| Formula | Symmetry | System | Method | Remark | Result |
|---|---|---|---|---|---|
| SnSeS | P63mc | at 600 K | r2SCAN+rVV10 | - | median free path ℓ of the phonons that carry heat 22 nm; thermal-conductivity-weighted median phonon group velocity 2.6 km/s; thermal-conductivity-weighted median phonon lifetime 6.1 ps |
| GaCo2Ca | R-3m, no. 166 | - | r2SCAN meta-GGA | - | Co quadrupolar coupling constant C_Q (absolute value) 21.6 MHz; highest nuclear quadrupole resonance frequency of cobalt 4.64 MHz; electric field gradient V_zz at Ga 15.2 ×10²¹ V/m²; EFG asymmetry parameter η at the Ga site 0.00; Ga quadrupolar coupling constant C_Q (absolute value) 62.8 MHz; highest nuclear quadrupole resonance frequency of gallium 31.4 MHz |
| Y6BaSi3B6O24F2 | P3m1, no. 156 | - | HSE06 hybrid DFT | - | theoretical direct band gap 7.09 eV; theoretical band gap with SOC 7.06 eV |
| Sc3In | Pm-3m | dilute Zn solute | r2SCAN meta-GGA | it replaces In | enthalpy of solution at saturation 0.51 eV; volume difference relative to the pure host -7.2 Å³ per solute atom |
| BaB2Se4 | Cccm, no. 66 | - | HSE06 hybrid DFT | - | theoretical direct band gap 2.67 eV; theoretical band gap with SOC 2.39 eV; theoretical minimum direct band gap with spin-orbit coupling 2.66 eV |
| InSrAsO | P63mc, no. 186 | - | r2SCAN shifted to the HSE06 gap | - | theoretical onset energy in excess of the band gap E_g 0.03 eV; E_onset (direct absorption, α = 10/μm) 2.39 eV; coefficient of direct absorption for 589 nm light 4.4 per μm; maximum theoretical PV efficiency for a 0.5-micrometer-thick absorber (direct absorption only) 27.0 % |
| Al4PdIr3La2 | P-4m2, no. 115 | - | r2SCAN meta-GGA | - | single-crystal elastic constant C11 166 GPa; single-crystal elastic constant C12 103 GPa; single-crystal elastic constant C13 115 GPa; single-crystal elastic constant C33 173 GPa; single-crystal elastic constant C44 40.3 GPa; single-crystal elastic constant C66 27.2 GPa |
| Zn2FrF6 | P-31m, no. 162 | - | r2SCAN meta-GGA | - | electric field gradient V_zz at F 11.3 ×10²¹ V/m²; EFG asymmetry parameter η at the F site 0.54 |
| InZn2CuSe4 | I-42m, no. 121 | Zn_In center, at the defect's most favorable μ limit | r2SCAN with HSE06 band edges | further charges may be stable | defect formation energy of the 0 charge state for E_F at the valence band edge 0.68 eV; defect formation energy of the -1 charge state for E_F at the valence band edge 0.92 eV |
| Na4CP2O7·2H2O | P-4 | - | r2SCAN+rVV10 | - | bulk modulus B_0 42 GPa |
| CuPd4La | Cmmm, no. 65 | - | r2SCAN meta-GGA | - | bare plasma frequency ω_pl 3.71 eV; root mean square (RMS) electron velocity on the Fermi surface 4.58 ×10⁵ m/s; product of resistivity and mean free path 18.9 ×10⁻¹⁶ Ω m²; ω_p,min 3.23 eV; max. plasma freq. 4.04 eV; ρλ along the most favorable axis 16.2 ×10⁻¹⁶ Ω m² |
| ordered GaAs0.25P0.75 | P-43m, no. 215 | C_P center, at the defect's most favorable μ limit | r2SCAN with HSE06 band edges | - | formation energy for E_F in the middle of the band gap 1.29 eV |
| Ca2SrF6 | I4/mmm, no. 139 | - | r2SCAN meta-GGA | - | conduction-band Fröhlich electron–phonon coupling constant 3.89; polaron binding energy for electrons 225 meV; m*_pol (electron) 1.5 m0; effective LO phonon energy ħω_LO 55 meV |
| Sr2Pd3Bi4 | Fmmm | - | r2SCAN+rVV10 | - | product of resistivity and electron mean free path along the least favourable axis 28.6 ×10⁻¹⁶ Ω m² |
| C12H11N5O2S | Pc | - | r2SCAN+rVV10 shifted to the HSE06 gap | - | long-wavelength index of refraction 1.93; high-frequency dielectric constant ε_∞ 3.73; 589 nm refractive index 2.08; long-wavelength refractive-index anisotropy 0.273; birefringence value (Δn) at λ = 589 nm 0.353; E_onset (direct absorption, α = 1/μm) 2.63 eV |
| Cu2BiLaO2S2 | P4mm, no. 99 | - | r2SCAN meta-GGA | - | powder SHG coefficient 70.5 pm/V; largest second-harmonic generation d coefficient for all-parallel polarisations 79.0 pm/V; Miller's ratio 0.159 pm/V |